At the r2SCAN+rVV10 level, VSb3Se8 (R-3m) shows a saturation magnetisation μ_0M_s of 0.072 T and an electron spin polarisation at ε_F of -16 %.
According to DFT-r2SCAN, Cu2Cr3TaS8 (Pm) has a DOS at E_F with SOC of 0.18 per eV per atom and a cohesive energy with SOC of 4.40 eV/atom.
At the r2SCAN+U level, FeO (P42/mmc) shows a largest altermagnetic splitting between spin-up and spin-down bands of 1.90 eV, a mean altermagnetic band splitting of 0.632 eV and an altermagnetic (AM) stabilisation energy ΔE = min(E_non-AM) − min(E_AM) of 3.4 meV per magnetic atom.
At the DFT-r2SCAN level, Cu3Se2 (P-421m) shows a ρλ figure of merit along the worst transport axis of 26.3 ×10⁻¹⁶ Ω m² and a charge-current spin polarization P_j of -7 %.
At the DFT-r2SCAN level, Mg2Pd5Pt5 (C2/m) shows a perceptual lightness L* of 86, an a* (CIELAB colour) of 0.00, a CIE b* of 4 and a CIELAB chroma C* of 4.
At the DFT-r2SCAN level, CaMg6Zn6 (Immm) shows a C44 of 32.8 GPa, a C55 of 37.3 GPa and a C66 of 36.9 GPa.
At the r2SCAN+U level, AcNiReO6 (P312) shows a m*_DOS (electrons) of 0.67 mₑ, an effective density of states at the conduction band edge at room temperature of 1.4e+19 cm⁻³, an energy difference from the first conduction band to the next with the same spin of 0.53 eV, an E_CBM(opposite spin) − E_CBM of 0.07 eV, a hole effective mass m_h* of 4.4 mₑ and a hole DOS mass m_dh of 4.0 mₑ.
According to r2SCAN + SOC, electrons in Cu2O (Fd-3m) (remark: The undoped crystal's own electrons and holes change the coefficient by 10 μV/K or more up to 10¹⁸ per cm³ at 900 K, and the second set's often at heavier doping and lower temperature too. Those values hang on the gap, and on giving electrons and holes the same relaxation time. r2SCAN usually makes a gap too narrow. HSE06 gives these bands a gap of 2.55 eV) has a thermoelectric power (TEP) at 600 K with doping of 1e+18 per cubic centimetre of -590 μV K⁻¹, a thermoelectric power (TEP) at 600 K with doping of 1e+19 per cubic centimetre of -393 μV K⁻¹, a thermoelectric power (TEP) at 600 K with doping of 1e+20 per cubic centimetre of -203 μV K⁻¹ and a thermoelectric power (TEP) at 600 K with doping of 1e+21 per cubic centimetre of -61 μV K⁻¹.
According to r2SCAN + SOC, electrons in the conduction band of C4H6ClCuN10 (P2/c) (remark: The undoped crystal's own electrons and holes change the coefficient by 10 μV/K or more up to 10¹⁸ per cm³ at 300 K, up to 10²⁰ at 600 K and up to 10²¹ at 900 K, and the second set's often at heavier doping and lower temperature too. Those values, of which some even have their sign reversed, hang on the gap, and on giving electrons and holes the same relaxation time. r2SCAN usually makes a gap too narrow. HSE06 gives these bands a gap of 1.34 eV; The electrons are so heavy that they may hop rather than move in bands, which the calculation assumes) has a thermoelectric power (TEP) at 600 K with doping of 1e+18 per cubic centimetre of 216 μV K⁻¹, a thermoelectric power (TEP) at 600 K with doping of 1e+19 per cubic centimetre of 137 μV K⁻¹, a thermoelectric power (TEP) at 600 K with doping of 1e+20 per cubic centimetre of -254 μV K⁻¹ and a thermoelectric power (TEP) at 600 K with doping of 1e+21 per cubic centimetre of -140 μV K⁻¹.
At the r2SCAN+rVV10 level, Mg2CdZn2Te5 (I-4m2) (at 300 K) shows a frequency ω at which the normalized cumulative κ_L of 100 nm grains reaches 50% of 47 1/cm and a frequency ω at which the normalized cumulative κ_L of 100 nm grains reaches 90% of 91 1/cm.
At the DFT-r2SCAN level, HfMnSb2 (P-3m1) shows a ΔH_f of -0.44 eV/atom.
At the DSH level, ordered BeSnP0.5As1.5 (C2) (+1.5% biaxial strain parallel to (001)) shows a calculated direct gap E_g,dir of 1.575 eV.
According to DFT-r2SCAN, Ni4AlSi3 (Pm) has a ΔH_f of -0.48 eV/atom.
At the DFT-r2SCAN level, SrAl8 (I4/mmm) shows a ΔH_f of 0.06 eV/atom.
At the HSE06 + SOC level, antiperovskite Ca3SnO (Pm-3m) shows an intrinsic Seebeck coefficient at room temperature with DOS scattering of 122 μV K⁻¹, an intrinsic Seebeck coefficient at 600 K with DOS scattering of 75 μV K⁻¹ and an intrinsic Seebeck coefficient at 900 K with DOS scattering of 54 μV K⁻¹.
At the DFT-r2SCAN level, Ag2CuAsO4 (P1) shows a NLO coefficient d_powder of 212 pm/V, a largest nonlinear optical coefficient d with fundamental and second harmonic polarised in the same direction of 333 pm/V and a Miller's delta of 1.441 pm/V.